Simulation summary

According to DFT (r2SCAN), Mg2Au3Ga (space group P-3m1) has a unit cell volume (12 atoms) of 206.0 Å³ and a volume per atom of 17.17 Å³.